{"compound": "Ga₂In₃BAs₆", "space_group": "#156", "method": "PBEsol", "cell volume V [Å³]": 287.1, "number of atoms in the cell": 12}
{"compound": "ZnPt₉Sc₂", "space_group": "#123", "method": "r2SCAN", "cell volume V (Z = 1) [Å³]": 185.0}
{"compound": "Y2AsTe", "space_group": "R3m", "method": "r²SCAN+SOC", "cell volume V (hexagonal axes) [Å³]": 325.8, "number of formula units Z": 3}
{"compound": "CsBiMgBr6", "space_group": "P312", "method": "r²SCAN+rVV10", "cell volume V (Z = 1) [Å³]": 353.3, "volume per atom [Å³]": 39.26}
{"compound": "BiFrF₆", "space_group": "#148", "method": "r2SCAN", "cell volume V (hexagonal axes, 24 atoms) [Å³]": 471.6, "volume per atom [Å³]": 19.65}
{"compound": "spinel hafnium(IV) nitride", "method": "r2SCAN", "cell volume V (56 atoms) [Å³]": 733.0, "volume per atom [Å³]": 13.09}
{"compound": "WTlRbO₄", "space_group": "#15", "method": "r2SCAN", "cell volume V (Z = 4) [Å³]": 530.6, "volume per atom [Å³]": 18.95}
{"compound": "InLuF₄", "space_group": "#15", "method": "PET-MAD-S 1.6 (machine-learned potential)", "cell volume V (Z = 4) [Å³]": 429.7}
{"compound": "Sr3WO6", "space_group": "R-3", "method": "r²SCANh", "cell volume V (hexagonal axes) [Å³]": 445.2, "number of formula units Z": 3}
{"compound": "MoSSe", "space_group": "#164", "method": "optB86b-vdW", "cell volume V [Å³]": 115.2, "number of formula units Z": 2}
{"compound": "Sc₅Si₃", "space_group": "#193", "method": "r2SCAN", "cell volume V [Å³]": 314.2, "number of formula units Z": 2, "volume per atom [Å³]": 19.64}
{"compound": "Zn₂Au₃AgMg₂Ca₂", "space_group": "#5", "method": "r2SCAN", "cell volume V [Å³]": 420.0, "number of atoms in the cell": 20}
{"compound": "In₂BiYO₆", "space_group": "#164", "method": "PBEsol", "cell volume V (10 atoms) [Å³]": 146.0, "volume per atom [Å³]": 14.60}
{"compound": "NiPt₃", "space_group": "#166", "method": "MEAM (force field)", "cell volume V (hexagonal axes) [Å³]": 169.9, "number of formula units Z": 3, "volume per atom [Å³]": 14.16}
{"compound": "TiNbRu2", "space_group": "P4/mmm", "method": "PBEsol", "cell volume V (4 atoms) [Å³]": 58.98, "volume per atom [Å³]": 14.75}
{"compound": "Ca2NiSi3", "space_group": "P-62m", "method": "PBEsol", "cell volume V (Z = 3) [Å³]": 341.4}